DFT results

Q: What does HSE06+D3 give for MgTe [Fm-3m]?
A: The conventional cell volume (8 atoms) is 204.1 Å³.

Task: estimate the r²SCAN+rVV10 result for Al5Ni4Ru [No. 123].
Answer: volume of the conventional unit cell 120.3 Å³ and number of atoms in the cell 10